Simulation summary

Q: What does r²SCAN give for the (10-10) surface of Cr3GaC2 in P63/mmc?
A: The adsorption energy of whole H2O in r2SCAN is -0.67 eV.

Q: What does r²SCAN give for the (10-10) surface of ZrBr3 in P63/mcm?
A: The adsorption energy of whole H2O in r2SCAN is -0.12 eV.

Task: estimate the r²SCAN result for a Ta3Si2N(221) slab in P4132.
Answer: adsorption energy of whole H2O in r2SCAN -1.20 eV